At the PBE+D3(BJ) level, MgGeO₂ [#11] shows a cell volume of 110.6 Å³ and a number of formula units Z of 2.
At the r2SCAN meta-GGA level, stannite copper zinc germanium sulfide shows a volume of the conventional unit cell of 296.3 Å³ and a number of atoms in the cell of 16.
According to DFT (PBE), CoNi2WO6 [R3] has a unit cell volume (hexagonal axes, Z = 3) of 313.9 Å³.
According to r2SCAN meta-GGA, PtNi₅Al₆ [#65] has a volume of the conventional unit cell of 293.3 Å³ and a number of atoms in the cell of 24.
At the MS1 level, BeCd₂O₃ [#44] shows a unit cell volume of 151.3 Å³ and a number of atoms in the cell of 12.
According to DFT-LDA, stannite Cu₂HgGeS₄ has a unit cell volume of 303.1 Å³ and a number of formula units Z of 2.
According to MACE-MPA-0 (machine-learned potential), MoFePt₂ [#47] has a cell volume (4 atoms) of 59.01 Å³.
At the MACE-MPA-0 (machine-learned potential) level, Ta₃Nb₄C₇ [#12] shows a unit cell volume (Z = 2) of 317.4 Å³.